Simulation summary

TlMnAlF6 (Imma) by r²SCAN+U → Tl 6s electron count per atom (filled states) 1.9, centre of gravity of the occupied Tl 6s states with respect to the top of the valence band -3.66 eV, Tl 6p electron count per atom (filled states) 0.3, centre of gravity of the occupied Tl 6p states with respect to the top of the valence band -4.60 eV, Mn 3d electron count per atom (filled states) 5.1, centre of gravity of the occupied Mn 3d states with respect to the top of the valence band -1.64 eV